Calculations on Rb3ScV2O8 in P-3m1, #164 with DFT (r2SCAN) yield an elastic constant (C11) of 144 GPa, an elastic constant (C12) of 43.3 GPa, an elastic constant (C13) of 22.8 GPa, an elastic constant (C33) of 75.8 GPa, an elastic constant (C44) of 16.5 GPa and an elastic constant (C14) of -8.3 GPa.